DFT-PBEsol run on La3ScAs4Te4 [Pm] finished: unit cell volume (12 atoms) = 312.1 Å³
hybrid DFT (HSE06) run on BaPdSe2O6 [#15] finished: unit cell volume = 703.4 Å³, number of formula units Z = 4
revTPSS run on CePt2 [#227] finished: volume of the unit cell (Z = 8) = 451.2 Å³
EAM (force field) run on FePtNi2 [#99] finished: unit cell volume (Z = 1) = 46.95 Å³
DFT-PBEsol run on TbRh2Ge2 [I4/mmm] finished: conventional cell volume = 171.3 Å³, number of atoms in the cell = 10
r²SCAN+rVV10 run on Au2Ir2Te5 [C2/m] finished: volume of the unit cell = 878.0 Å³, number of formula units Z = 4
hybrid DFT (HSE06) run on Zn2NI [Pnma] finished: unit cell volume = 320.9 Å³, number of formula units Z = 4
DFT (r2SCAN) run on La2Au2AlInGa4 [#25] finished: unit cell volume = 213.3 Å³, number of atoms in the cell = 10